First-principles data

r2SCAN gives the (001) surface of LaIr2GaP (P4/nmm, tetragonal) (P-terminated, with 2 Ir beneath and, on the other side, La-terminated, with Ir beneath) a surface energy averaged over both terminations of 1.40 J/m² and an isotropic part of the mean tensile surface stress of 2.1 N/m.

r2SCAN predicts that Ni3Ir2 (R-3m, rhombohedral) has a volume of 12 Å3/atom.

r2SCAN gives the (10-11) surface of SrNi2Rh3 (P6/mmm, hexagonal) (terminated by half a plane of Rh, with Ni beneath) a mean of the two principal surface stresses (tension positive) of 0.9 N/m.

r²SCAN+rVV10 predicts that the (11-1) surface of AgGaTeS (Cc, monoclinic) has a γ_surf of 0.5 J/m².

r²SCAN+U gives Ba2Mn(BO3)2 (C2/m, monoclinic) an electron DOS effective mass of 1.0 m₀, a Nc at 300 K of 2.7e+19 cm^-3, an energy difference from the first conduction band to the next with the same spin of 0.04 eV, a valence-band hole effective mass of 20 m₀, a hole density-of-states effective mass of 13 m₀ and a hole effective density of states (Nv) at 300 K of 1.2e+21 cm^-3.

r2SCAN predicts that MgCrN2 (P63/mmc) has a √⟨u²⟩ per Cartesian component for Mg at 298 K of 0.058 Å, a √⟨u²⟩ per Cartesian component for Cr at 298 K of 0.044 Å and a √⟨u²⟩ per Cartesian component for N at 298 K of 0.055 Å.

r2SCAN gives CaPtGe2 (Immm, orthorhombic) a ΔHf of -0.8 eV per atom.

r²SCAN+rVV10 predicts that Mg5Te4Se (P3m1, trigonal) has a calculated density of 3.71 g/cc, a signed distance to the hull of all other phases (positive above) of 19 meV/atom and a cohesive energy Ec of 3.28 eV per atom.

r²SCAN+rVV10 with HSE06 band edges predicts that Ag(111) deposited on BaF2(111) (remark: this method failed a lab check: a barrier's change between two metals on one substrate) has an electron Schottky barrier of 3.37 eV and a hole Schottky barrier of 5.47 eV.

r2SCAN predicts that recoil-free γ-ray resonance absorption by ruthenium-99 in Sc5TiRu6 (Immm, orthorhombic) has a site-averaged isomer shift δIS (rel. to Ru metal) of -0.09 mm/s.

r2SCAN predicts that V10Mn (C2/m, monoclinic) has a dNN(V–Mn) of 2.54 Å and a first-neighbor distance r(V–V) of 2.54 Å.

r2SCAN gives NaGa(SeO4)2 (C2/m, monoclinic) an electron effective mass along b of 0.38 m₀, an effective mass of electrons at an angle of 9° to the normal of the (100) plane of 0.60 m₀ and an electron m* at 9° relative to the c axis of 0.78 m₀.

r²SCAN+U gives Co4AmO8 (C2/m) a plasma frequency of 0.59 eV, a root-mean-square Fermi velocity of 0.73 ×10⁵ m/s, a ρλ of 110 ×10⁻¹⁶ Ω m², a lowest Drude plasma frequency of 0.51 eV, an ωp,max of 0.63 eV and a ρλ along the most favorable axis of 95.6 ×10⁻¹⁶ Ω m².

r2SCAN gives La2MgNi3P4 (P-4m2, tetragonal) a R(450 nm) of 45 %, a R(550 nm) of 42 %, a R(633 nm) of 44 % and a R(650 nm) of 45 %.

r2SCAN gives RbKZnPb (Amm2) a principal component of the electric field gradient at the rubidium site of -1.95 ×10²¹ V/m², a Rb-site field-gradient asymmetry parameter of 0.60, a magnitude of CQ(Rb) of 6.30 MHz, a Rb NQR frequency ν_NQR (highest line) of 3.33 MHz, a principal component of the electric field gradient at the potassium site of -0.80 ×10²¹ V/m² and a K-site field-gradient asymmetry parameter of 0.52.

r2SCAN gives BiMnIn2S6 (P2_1/m, monoclinic) an avg. spin mag. moment per Mn (own + induced) of 3.78 μB.